Computed values

Formula  Symmetry  System  Functional  Remark  Result
CaCN2  #166  O substitutional on N (ON)  r²SCAN with HSE06 band edges  further charges may be stable  transition level above valence band (+1/0) 2.96 eV; transition level below conduction band (+1/0) 1.86 eV; transition level above valence band (0/-1) 2.98 eV; transition level below conduction band (0/-1) 1.84 eV
Cu2CdGeSe2S2  #42  Cd vacancy defect (VCd)  r²SCAN with HSE06 band edges  -  transition level above valence band (0/-1) 0.05 eV; transition level below conduction band (0/-1) 1.17 eV; transition level above valence band (-1/-2) 0.21 eV; transition level below conduction band (-1/-2) 1.01 eV
SrGeO3  #2  As substitutional on Ge (AsGe), site 2i at 0.24 0.2 0.86  HSE06 hybrid DFT  -  transition level above valence band (+1/-1) 3.69 eV; transition level below conduction band (+1/-1) 1.56 eV
α-quartz GeO2  P3121  Hf on Ge's site next to P on Ge's site  HSE06 hybrid DFT  the host may rearrange around Hf_Ge–P_Ge(-1)  transition level above valence band (+1/-1) 5.12 eV; transition level below conduction band (+1/-1) 0.35 eV
CaSc2TiO6  #146  F substitutional on O (FO), site 9b at 0.08 0.71 0.28  HSE06 hybrid DFT  further charges may be stable  transition level above valence band (+1/0) 4.15 eV; transition level below conduction band (+1/0) 1.05 eV
TlHgGaF6  #149  antisite Ga on the Hg sublattice (GaHg)  HSE06 hybrid DFT  further charges may be stable  transition level above valence band (+1/0) 2.69 eV; transition level below conduction band (+1/0) 1.20 eV
Ga2SiS  #122  antisite Si on the Ga sublattice (SiGa)  DD-RSH-CAM  -  transition level above valence band (+1/-1) 1.70 eV; transition level below conduction band (+1/-1) 0.43 eV
LuTaO4  #88  native Ta interstitial (Ta_i)  r²SCAN with HSE06 band edges  further charges may be stable; From another starting structure this defect rearranged the whole cell, so a lower form exists, its energies are upper limits, and its levels may be wrong  transition level above valence band (0/-1) 4.93 eV; transition level below conduction band (0/-1) 1.08 eV
C7H10N2  #14  H vacancy defect (VH)  DD-RSH-CAM  further charges may be stable  transition level above valence band (+1/0) 0.22 eV; transition level below conduction band (+1/0) 5.82 eV; transition level above valence band (0/-1) 2.98 eV; transition level below conduction band (0/-1) 3.07 eV
Sr2SnO4  #64  native Sn interstitial (Sn_i)  r²SCAN with HSE06 band edges  further charges may be stable  transition level above valence band (+4/+2) 2.40 eV; transition level below conduction band (+4/+2) 2.21 eV; transition level above valence band (+2/0) 3.60 eV; transition level below conduction band (+2/0) 1.00 eV
amorphous silicon-nitrogen (42.9 at.% Si and 57.1 at.% N)  -  interstitial F (F_i), mean over sites  r2SCAN meta-GGA  the same calculation in HSE06 failed its lab check in oxides; a learned potential made the glass  transition level above valence band (0/-1) 0.09 eV
a-Y–O (40 at.% Y and 60 at.% O)  -  C substitutional on O (CO), mean over sites  HSE06 hybrid DFT  this method failed its lab check; a learned potential made the glass  transition level above valence band (0/-2) 3.56 eV; transition level below conduction band (0/-2) 1.64 eV; transition level above valence band (+1/-2) 3.52 eV; transition level below conduction band (+1/-2) 1.67 eV
hexagonal RbMgF3  P63/mmc  Ho on Mg's site, site 2a at 0 0 0  DD-RSH-CAM  4f levels left out  transition level above valence band (+1/0) 11.39 eV; transition level below conduction band (+1/0) 2.21 eV; transition level above valence band (0/-1) 13.22 eV; transition level below conduction band (0/-1) 0.38 eV
SrGa2Ge2O8  #14  Sr vacancy defect (VSr)  DD-RSH-CAM  -  transition level above valence band (+2/+1) 2.19 eV; transition level below conduction band (+2/+1) 5.41 eV; transition level above valence band (-1/-2) 3.49 eV; transition level below conduction band (-1/-2) 4.11 eV
SrB2O4  #60  Si substitutional on B (SiB)  HSE06 hybrid DFT  -  transition level above valence band (+1/-1) 4.52 eV; transition level below conduction band (+1/-1) 2.31 eV
CdSiP2 chalcopyrite  -  native Si interstitial (Si_i)  HSE06 hybrid DFT  further charges may be stable  transition level above valence band (+4/+3) 0.09 eV; transition level below conduction band (+4/+3) 1.92 eV; transition level above valence band (+3/+2) 0.28 eV; transition level below conduction band (+3/+2) 1.73 eV; transition level above valence band (+2/0) 1.05 eV; transition level below conduction band (+2/0) 0.96 eV
a-Ga–O (40 at.% Ga and 60 at.% O)  -  interstitial Mg (Mg_i), mean over sites  r2SCAN meta-GGA  the same calculation in HSE06 failed its lab check; a learned potential made the glass; only 1 of 6 sites gave a value  transition level above valence band (+2/+1) 2.79 eV; transition level above valence band (+1/0) 2.43 eV
tetragonal SrHfO3  -  Li substitutional on Sr (LiSr)  r²SCAN with HSE06 band edges  The perfect crystal gains by a distortion that a defect or a carrier set off in another calculation, so it is probably unstable at 0 K, and these numbers are for the undistorted form  transition level above valence band (0/-1) 0.95 eV; transition level below conduction band (0/-1) 4.77 eV
double perovskite Sr2YSbO6  -  Mn substitutional on Sb (MnSb)  r²SCAN with HSE06 band edges  -  transition level above valence band (0/-1) 1.26 eV; transition level below conduction band (0/-1) 4.51 eV; transition level above valence band (-1/-2) 4.27 eV; transition level below conduction band (-1/-2) 1.50 eV; transition level above valence band (-2/-3) 4.98 eV; transition level below conduction band (-2/-3) 0.79 eV
SiC  #156  native Si interstitial (Si_i)  r²SCAN with HSE06 band edges  further charges may be stable  transition level above valence band (+4/+2) 1.05 eV; transition level below conduction band (+4/+2) 1.58 eV; transition level above valence band (+2/+1) 2.43 eV; transition level below conduction band (+2/+1) 0.20 eV; transition level above valence band (+1/0) 2.53 eV; transition level below conduction band (+1/0) 0.10 eV
Cu2ZnSiTe2S2  #5  N substitutional on Te (NTe)  HSE06 hybrid DFT  -  transition level above valence band (0/-1) 0.08 eV; transition level below conduction band (0/-1) 1.70 eV
Mg4P6N12S  I-43m  As on S's site  r²SCAN with HSE06 band edges  -  transition level above valence band (+3/+1) 0.26 eV; transition level below conduction band (+3/+1) 6.10 eV; transition level above valence band (+1/0) 1.14 eV; transition level below conduction band (+1/0) 5.22 eV; transition level above valence band (0/-1) 2.41 eV; transition level below conduction band (0/-1) 3.94 eV
a-Zr–Si–O (16.7 at.% Zr, 16.7 at.% Si and 66.7 at.% O)  -  La substitutional on Zr (LaZr), mean over sites  r2SCAN meta-GGA  the same calculation in HSE06 failed its lab check; a learned potential made the glass  transition level above valence band (0/-1) 0.75 eV
P2S7  P21/c  F on S's site, site 4e at 0.45 0.1 0.62  DD-RSH-CAM  -  transition level above valence band (+1/-1) 2.24 eV; transition level below conduction band (+1/-1) 1.46 eV
X1-Y2SiO5  -  interstitial H (H_i)  DD-RSH-CAM  further charges may be stable  transition level above valence band (+1/-1) 5.42 eV; transition level below conduction band (+1/-1) 2.76 eV
Cs5Nb2S4Cl9  Immm  Nb vacancy  DD-RSH-CAM  further charges may be stable  transition level above valence band (0/-1) 1.20 eV; transition level below conduction band (0/-1) 2.96 eV; transition level above valence band (-1/-2) 2.06 eV; transition level below conduction band (-1/-2) 2.10 eV; transition level above valence band (-2/-3) 2.71 eV; transition level below conduction band (-2/-3) 1.45 eV
Ga2Si2O7  #14  P substitutional on Si (PSi)  r²SCAN with HSE06 band edges  -  transition level above valence band (+1/0) 5.11 eV; transition level below conduction band (+1/0) 0.72 eV
alpha-Mg3Sb2  -  Cu substitutional on Mg (CuMg), site 2d at 1/3 2/3 0.37  r²SCAN+rVV10 with HSE06 band edges  -  transition level above valence band (0/-1) 0.01 eV; transition level below conduction band (0/-1) 0.62 eV
Y2MoO3(SeO3)3  #2  antisite Y on the Mo sublattice (YMo)  r²SCAN with HSE06 band edges  further charges may be stable  transition level above valence band (+2/-1) 1.61 eV; transition level below conduction band (+2/-1) 2.57 eV; transition level above valence band (-1/-3) 2.85 eV; transition level below conduction band (-1/-3) 1.33 eV
BaV2O6  #21  O vacancy defect (Va_O), site 8l at 0.17 0.0 0.7  r²SCAN with HSE06 band edges  further charges may be stable  transition level above valence band (+2/+1) 2.93 eV; transition level below conduction band (+2/+1) 1.41 eV
tetragonal YOF  -  Zr substitutional on Y (ZrY)  r²SCAN with HSE06 band edges  -  transition level above valence band (+1/0) 5.12 eV; transition level below conduction band (+1/0) 1.51 eV; transition level above valence band (0/-1) 5.74 eV; transition level below conduction band (0/-1) 0.89 eV
Ti2Ir2BiAs  #6  Ir vacancy defect (VIr), site 1a at 0.74 0 0.01  r²SCAN with HSE06 band edges  -  transition level above valence band (+1/0) 0.79 eV; transition level below conduction band (+1/0) 0.45 eV; transition level above valence band (0/-1) 1.02 eV; transition level below conduction band (0/-1) 0.23 eV; transition level above valence band (-1/-2) 1.20 eV; transition level below conduction band (-1/-2) 0.04 eV